Computed values

Within mBEEF, CaLaPdGa (F-43m) is found to have a unit cell volume of 393.6 Å³ and a number of atoms in the cell of 16. Sr4Au3In (Pmm2, #25) was studied in r2SCAN meta-GGA, where its unit cell volume equals 247.4 Å³, its number of atoms in the cell equals 8 and its volume per atom equals 30.93 Å³. Within r2SCAN meta-GGA, Ag3Tl2BiO6 (C2/m, #12) is found to have a cell volume V of 406.5 Å³ and a number of formula units Z of 2. Within r2SCAN+rVV10, DyY3S6 (P21/m, #11) is found to have a volume of the unit cell (20 atoms) of 426.6 Å³. Cs2MnCrCl6 (I4/mmm, #139) was studied in r2SCAN+U+rVV10, where its cell volume equals 528.2 Å³, its number of formula units Z equals 2 and its volume per atom equals 26.41 Å³. NaYSi2O4(OH)4 (P1, #1) was studied in HSE06 hybrid DFT, where its cell volume (16 atoms) equals 152.6 Å³. Within r2SCAN+rVV10, LiBeB4N5 (C2/c, #15) is found to have a unit cell volume (Z = 4) of 405.7 Å³ and a volume per atom of 9.220 Å³. K2PuTa2O7 (I4/mmm, #139) was studied in r2SCAN+U, where its unit-cell volume equals 345.1 Å³ and its number of atoms in the cell equals 24.